C11H8FN3O (space group Pc)
functional: r²SCAN+rVV10
heat of formation: -0.15 eV/atom

TaRu5Ga4 (space group No. 123)
functional: r2SCAN
volume: 14.0 Å3/atom

Li2YSbTe2Se2 (space group P2/m)
functional: PBEsol
bulk elastic modulus: 38 GPa

BaSrMgTe3 (space group No. 62)
functional: r²SCAN+rVV10
nearest-neighbour bond length d(Mg–Te): 2.76 angstrom
nearest-neighbour bond length d(Sr–Te): 3.29 angstrom
nearest-neighbour bond length d(Ba–Te): 3.51 angstrom

CdZn4S5 (space group P3m1)
functional: r2SCAN
largest electro-optic tensor element rij: 2.12 pm/V
maximum electro-optic figure of merit n³r: 27.8 pm/V
max. EO figure of merit n³r/εr (εr parallel to the field): 3.14 pm/V

Ag3(AsF6)F6 (space group No. 2)
functional: r2SCAN
mean on-site force constant Φii of Ag: 283 N/m
mean on-site force constant Φii of As: 789 N/m
mean on-site force constant Φii of F: 143 N/m

LiGe2N3 (space group Cmc21)
functional: r2SCAN
nearest-neighbour bond length d(Ge–N): 1.80 angstrom
nearest-neighbour bond length d(Li–N): 2.04 angstrom

Sr2ZnP2 (space group No. 36), holes
functional: r²SCAN + spin-orbit coupling
Seebeck coefficient α for a doping density of 1e+18/cm³ at 900 K: 612 uV/K
Seebeck coefficient α for a doping density of 1e+19/cm³ at 900 K: 421 uV/K
Seebeck coefficient α for a doping density of 1e+20/cm³ at 900 K: 239 uV/K
Seebeck coefficient α for a doping density of 1e+21/cm³ at 900 K: 108 uV/K

Li2SnO3 (space group No. 65)
functional: TM
calculated energy gap: 2.44 eV

Ir2PdSn4 (space group No. 166)
functional: r2SCAN
mean Bader basin volume V_Bader of Ir: 23.2 Å^3
mean Bader basin volume V_Bader of Pd: 19.9 Å^3
mean Bader basin volume V_Bader of Sn: 19.5 Å^3

Rh2Al3In3 (space group No. 26), at 2 GPa
functional: PET-OMat-S (machine-learned potential)
volume: 18.4 Å3/atom

K2HgZrI6 (space group No. 146)
functional: r²SCAN+rVV10
distance to the convex hull: 99 meV/atom
E_coh per atom: 2.87 eV/atom
density: 4.33 g/cm^3
ΔHf (incl. SOC): -1.118 eV/atom

KCuS (space group No. 62), Cu_{i} center
functional: r²SCAN+rVV10 with HSE06 band edges
0–0 transition energy for hole capture starting from charge state 0: 2.11 eV
structural relaxation energy after a defect of charge 0 captures a hole: 0.76 eV
luminescence peak if a centre of charge 0 captures a hole radiatively: 1.35 eV
spectral width of the emission at T = 300 K (h⁺ capture, initial q = 0): 0.47 eV

Mg12PdIn3 (space group No. 123)
functional: r2SCAN
spectral reflectance R(λ) at 450 nm: 80 %
spectral reflectance R(λ) at 550 nm: 81 %
spectral reflectance R(λ) at 633 nm: 85 %
spectral reflectance R(λ) at 650 nm: 85 %

TaOSe (space group No. 14)
functional: r²SCAN+rVV10
distance to the convex hull: 95 meV/atom
E_coh per atom: 6.48 eV/atom
density: 8.41 g/cm^3
ΔHf (incl. SOC): -1.847 eV/atom

V3Ni2Pd2As4 (space group No. 6)
functional: r2SCAN
per-atom electron population of the occupied As(4s) states: 1.6
As 4s-band center vs. EF (occupied states): -12.26 eV
per-atom electron population of the occupied As(4p) states: 3.8
As 4p-band center vs. EF (occupied states): -4.49 eV

Sr2Pb2Cu3CmO8 (space group No. 10)
functional: r²SCAN+U
distance to the convex hull: 11 meV/atom
density: 8.18 g/cm^3
total magnetic moment: 0.00 μB per formula unit
ΔHf (incl. SOC): -1.898 eV/atom

Cu5Au (space group No. 10)
functional: N12
volume: 12.6 Å3/atom

MnAsO4·H2O (space group C2/c), at 300 K
functional: r²SCAN+U
phonon frequency below which 50% of the heat is carried for a grain size of 100 nm: 82 cm-1
phonon frequency below which 90% of the heat is carried for a grain size of 100 nm: 209 cm-1

Na3La2ScTe6 (space group No. 12)
functional: r²SCAN+rVV10
Vzz at the La nucleus: 1.91 ×10²¹ V/m²
La quadrupolar asymmetry parameter ηQ: 0.15
absolute value of eQV_zz/h at the lanthanum nucleus: 9.49 MHz
maximum lanthanum nuclear quadrupole resonance (NQR) frequency: 2.03 MHz
Vzz at the Sc nucleus: -0.48 ×10²¹ V/m²
Sc quadrupolar asymmetry parameter ηQ: 0.41

HfAu4 (space group No. 62)
functional: r2SCAN
C11: 248 GPa
C12: 116 GPa
C13: 134 GPa
C22: 246 GPa
C23: 105 GPa
C33: 270 GPa

InRh4Te8 (space group No. 216)
functional: r²SCAN+rVV10
In 5s partial density of states at the Fermi level per eV per In atom: 0.003
In 5p partial density of states at the Fermi level per eV per In atom: 0.12
Rh 4d partial density of states at the Fermi level per eV per Rh atom: 0.33
Te 5s partial density of states at the Fermi level per eV per Te atom: 0.012
Te 5p partial density of states at the Fermi level per eV per Te atom: 0.61

cubic perovskite RbMgCl3
functional: WC
remark: without LO-TO splitting
maximum zone-center phonon frequency (no LO-TO splitting): 291 cm-1

tetragonal BaTiO3 (210)/orthorhombic SnS (100) junction
functional: r²SCAN+rVV10
minimum distance across the interface d_min: 2.15 angstrom